First-principles data

According to PBE+U, Eu2AgSi3 in Fddd has a cell volume (Z = 16) of 2237 Å³ and a volume per atom of 23.30 Å³.